We ran DFT (PBE) on tetragonal LaSn (P4/mmm) and found that its ρ is 6.97 g/cm³, its ΔE vs. competing phases is 104 meV/atom, its atomization energy per atom is 4.41 eV atom⁻¹ and its DOS at the Fermi level is 1.04 per eV per atom.